Cr2ZrO8 [P-3m1, No. 164], conduction-band electrons / HSE06 + spin-orbit coupling / (PF/τ)_max (300 K): 13 ×10¹⁰ W/(m K² s) / (PF/τ)_max (600 K): 34 ×10¹⁰ W/(m K² s) / (PF/τ)_max (900 K): 51 ×10¹⁰ W/(m K² s)
LaBiO3 [R-3, No. 148], conduction-band electrons / r2SCAN + spin-orbit coupling / largest ratio of power factor to scattering time at 300 K with a thermopower of at least 100 μV/K in magnitude: 5.2 ×10¹⁰ W/(m K² s)
C10H14CuIS2 [C2/m, No. 12], conduction-band electrons / r2SCAN + spin-orbit coupling / (PF/τ)_max (300 K): 5.3 ×10¹⁰ W/(m K² s) / (PF/τ)_max (600 K): 5.4 ×10¹⁰ W/(m K² s)
Cd3ZnTe4 [P-43m], holes / HSE06 + spin-orbit coupling / (PF/τ)_max (300 K): 5.9 ×10¹⁰ W/(m K² s) / (PF/τ)_max (600 K): 17 ×10¹⁰ W/(m K² s) / (PF/τ)_max (900 K): 31 ×10¹⁰ W/(m K² s)
Ag2B2Se3S [C2, No. 5], conduction-band electrons / HSE06 + spin-orbit coupling / largest ratio of power factor to scattering time at 300 K with a thermopower of at least 100 μV/K in magnitude: 2.3 ×10¹⁰ W/(m K² s) / largest ratio of power factor to scattering time at 600 K with a thermopower of at least 100 μV/K in magnitude: 6.7 ×10¹⁰ W/(m K² s)
Mg2ScNbO6 [R3, No. 146], conduction-band electrons / r2SCAN + spin-orbit coupling / (PF/τ)_max (300 K): 24 ×10¹⁰ W/(m K² s) / (PF/τ)_max (600 K): 35 ×10¹⁰ W/(m K² s) / (PF/τ)_max (900 K): 36 ×10¹⁰ W/(m K² s)
InGa7Sb8 [F-43m], electrons / HSE06 + spin-orbit coupling / largest ratio of power factor to scattering time at 300 K with a thermopower of at least 100 μV/K in magnitude: 0.67 ×10¹⁰ W/(m K² s)
strontium hexaboride [Pm-3m, No. 221], valence-band holes / HSE06 + spin-orbit coupling / (PF/τ)_max (300 K): 13 ×10¹⁰ W/(m K² s) / (PF/τ)_max (600 K): 39 ×10¹⁰ W/(m K² s) / (PF/τ)_max (900 K): 71 ×10¹⁰ W/(m K² s)
AlTa3(PO4)6 [R3, No. 146], conduction-band electrons / HSE06 + spin-orbit coupling (remark: The electrons are so heavy that they may hop rather than move in bands, which the calculation assumes) / (PF/τ)_max (300 K): 3.9 ×10¹⁰ W/(m K² s) / (PF/τ)_max (600 K): 4.2 ×10¹⁰ W/(m K² s) / (PF/τ)_max (900 K): 4.0 ×10¹⁰ W/(m K² s)
Li2CdSiO4 [Pmn21], electrons / r2SCAN + spin-orbit coupling / (PF/τ)_max (300 K): 2.7 ×10¹⁰ W/(m K² s) / (PF/τ)_max (600 K): 7.6 ×10¹⁰ W/(m K² s) / (PF/τ)_max (900 K): 14 ×10¹⁰ W/(m K² s)
HfOSe [P213], holes / r2SCAN + spin-orbit coupling / (PF/τ)_max (300 K): 6.4 ×10¹⁰ W/(m K² s) / (PF/τ)_max (600 K): 17 ×10¹⁰ W/(m K² s) / (PF/τ)_max (900 K): 28 ×10¹⁰ W/(m K² s)
MgGaAlSe4 [I-4], electrons / HSE06 + spin-orbit coupling / largest ratio of power factor to scattering time at 300 K with a thermopower of at least 100 μV/K in magnitude: 2.0 ×10¹⁰ W/(m K² s) / largest ratio of power factor to scattering time at 600 K with a thermopower of at least 100 μV/K in magnitude: 5.8 ×10¹⁰ W/(m K² s)
BaGeN2 [Cmce, No. 64], conduction-band electrons / HSE06 + spin-orbit coupling / largest ratio of power factor to scattering time at 300 K with a thermopower of at least 100 μV/K in magnitude: 2.4 ×10¹⁰ W/(m K² s) / largest ratio of power factor to scattering time at 600 K with a thermopower of at least 100 μV/K in magnitude: 7.3 ×10¹⁰ W/(m K² s)
Rb3TiF7 [P4/mbm, No. 127], conduction-band electrons / r2SCAN + spin-orbit coupling (remark: The electrons are so heavy that they may hop rather than move in bands, which the calculation assumes) / (PF/τ)_max (300 K): 1.0 ×10¹⁰ W/(m K² s) / (PF/τ)_max (600 K): 0.64 ×10¹⁰ W/(m K² s) / (PF/τ)_max (900 K): 0.46 ×10¹⁰ W/(m K² s)
Cu2InGaTe2Se2 [C2, No. 5], conduction-band electrons / HSE06 + spin-orbit coupling / (PF/τ)_max (300 K): 2.2 ×10¹⁰ W/(m K² s) / (PF/τ)_max (600 K): 8.0 ×10¹⁰ W/(m K² s) / (PF/τ)_max (900 K): 17 ×10¹⁰ W/(m K² s)
Li2P2S6 [C2/m, No. 12], conduction-band electrons / r2SCAN + spin-orbit coupling / (PF/τ)_max (300 K): 6.2 ×10¹⁰ W/(m K² s) / (PF/τ)_max (600 K): 18 ×10¹⁰ W/(m K² s) / (PF/τ)_max (900 K): 26 ×10¹⁰ W/(m K² s)
ordered Hg0.5Zn0.5Se [Pmn21, No. 31], conduction-band electrons / r2SCAN + spin-orbit coupling (remark: The undoped crystal's own electrons and holes change the coefficient by 10 μV/K or more up to 10¹⁸ per cm³ at 600 K and up to 10¹⁸ at 900 K, and the second set's often at heavier doping and lower temperature too. Those values hang on the gap, and on giving electrons and holes the same relaxation time. r2SCAN usually makes a gap too narrow. HSE06 gives these bands a gap of 0.81 eV) / (PF/τ)_max (300 K): 0.87 ×10¹⁰ W/(m K² s) / (PF/τ)_max (600 K): 2.5 ×10¹⁰ W/(m K² s) / (PF/τ)_max (900 K): 4.6 ×10¹⁰ W/(m K² s)
1T-platinum disulfide [P-3m1, No. 164], valence-band holes / HSE06 + spin-orbit coupling / (PF/τ)_max (300 K): 15 ×10¹⁰ W/(m K² s) / (PF/τ)_max (600 K): 38 ×10¹⁰ W/(m K² s) / (PF/τ)_max (900 K): 66 ×10¹⁰ W/(m K² s)
Ba2SnS4 [P21/c, No. 14], conduction-band electrons / HSE06 + spin-orbit coupling / (PF/τ)_max (300 K): 2.7 ×10¹⁰ W/(m K² s) / (PF/τ)_max (600 K): 6.9 ×10¹⁰ W/(m K² s) / (PF/τ)_max (900 K): 11 ×10¹⁰ W/(m K² s)
KErS2 [R-3m], electrons / r2SCAN + spin-orbit coupling / (PF/τ)_max (300 K): 13 ×10¹⁰ W/(m K² s) / (PF/τ)_max (600 K): 35 ×10¹⁰ W/(m K² s) / (PF/τ)_max (900 K): 63 ×10¹⁰ W/(m K² s)
BaLa2ZnS5 [I4/mcm, No. 140], conduction-band electrons / r2SCAN + spin-orbit coupling / (PF/τ)_max (300 K): 3.3 ×10¹⁰ W/(m K² s) / (PF/τ)_max (600 K): 9.0 ×10¹⁰ W/(m K² s) / (PF/τ)_max (900 K): 14 ×10¹⁰ W/(m K² s)
AgAsTeO6 [P-31c, No. 163], valence-band holes / HSE06 + spin-orbit coupling / (PF/τ)_max (300 K): 49 ×10¹⁰ W/(m K² s) / (PF/τ)_max (600 K): 63 ×10¹⁰ W/(m K² s)
chalcopyrite cadmium tin arsenide [I-42d, No. 122], valence-band holes / HSE06 + spin-orbit coupling / (PF/τ)_max (300 K): 7.2 ×10¹⁰ W/(m K² s) / (PF/τ)_max (600 K): 26 ×10¹⁰ W/(m K² s) / (PF/τ)_max (900 K): 51 ×10¹⁰ W/(m K² s)
Bi2O3 [P-421c], electrons / r2SCAN + spin-orbit coupling / (PF/τ)_max (300 K): 2.5 ×10¹⁰ W/(m K² s) / (PF/τ)_max (600 K): 6.7 ×10¹⁰ W/(m K² s) / (PF/τ)_max (900 K): 12 ×10¹⁰ W/(m K² s)